Simulation summary

tetragonal BaZnGa2Cd (I-4m2); r²SCAN; volume of the unit cell: 236.1 Å³; number of atoms in the cell: 10
Na2MoO4 (Fd-3m); CHGNet 0.3.0 (machine-learned potential); volume of the unit cell: 790.4 Å³; number of formula units Z: 8